DFT results

[PBEsol on HSE06 bands] 3R-MoS2 in R3m, holes (remark: The mobility isn't shown to be converged with the carriers' mesh of wavevectors): drift mobility μa along a at room temperature = 410 cm2/V·s, drift mobility μc along c at room temperature = 200 cm2/V·s